DFT results

compound & case & theory & remark & unpaired-spin count for q = +1 & unpaired-spin count for q = 0 \\
\hline
PbSb2O6-type CaSb$_{2}$O$_{6}$ & $\mathrm{Cl_{O}}$ & r²SCAN with HSE06 band edges & further charges may be stable & 0.00 & 1 \\